Calculated properties

formula  space group  case  functional  remark  result
Fe3Co4  I4/mmm  (001) surface  r²SCAN  -  E_vac − E_F 4.0 eV
ScMgZn2  Fm-3m  -  r²SCAN  -  maximum phonon energy 34 meV
ordered ZnTe0.125Se0.875  F-43m  -  r²SCAN  -  average self-force constant of Zn 96 N/m; average self-force constant of Te 155 N/m; average self-force constant of Se 134 N/m
PdNi2Ge2  Pm  (010) surface, 5.5 Å thick layer  r2SCAN+rVV10  -  electronic density of states near the Fermi level (within about 0.2 eV) 0.621 states/eV per atom
Ba4CaH10  R-3m  -  r2SCAN + SOC  -  hole-band spin splitting 0.00 meV; k-linear spin-splitting coefficient of the valence band 0.00 eV Å; conduction-band spin splitting 0.00 meV; spin-splitting strength α in the conduction band 0.00 eV Å
a-Sr15.1Al14.3Si11.4O59.3  -  -  r2SCAN with HSE06's shift  a learned potential made the glass  calculated Tauc gap 5.748 eV; refractive index at a wavelength of 633 nm 1.634
Ra2MgCl6  P21/c  -  r2SCAN+rVV10  -  atomic volume 27 Å³/atom
MnGeF6  P-1  -  PBEsol+U  -  effective mass of electrons 0.62 m0
Ba2AgSb  Fm-3m  O on Sb's site, in the growth that favours it most  r2SCAN+rVV10 with HSE06 band edges  -  defect formation energy of the +1 charge state for E_F at the valence band edge 2.19 eV; defect formation energy of the 0 charge state for E_F at the valence band edge 2.41 eV
β-AlIn0.25Ga0.75O3/β-(Al0.625Ga0.375)2O3 heterojunction, strained to β-AlIn0.25Ga0.75O3 (−201)  -  -  a dielectric-dependent hybrid + SOC  -  band offset CBM(second layer) − CBM(first layer) 0.388 eV; calculated E_g(first layer) 5.769 eV; calculated E_g(second layer) 6.416 eV
MgCoP2O7  P-1  -  r2SCAN+U  -  G-modulus 59.5 GPa; elastic modulus (E) 153 GPa; Poisson's ratio 0.28; density 3.57 g/cc; bulk modulus (K) 112 GPa; universal anisotropy 0.86
C15H9BrN2O3S  P-1  -  r2SCAN+rVV10  -  hole effective mass m_h* at 5° from [100] 3.3 m0; effective mass of holes at 12° to the ac-plane normal 8.5 m0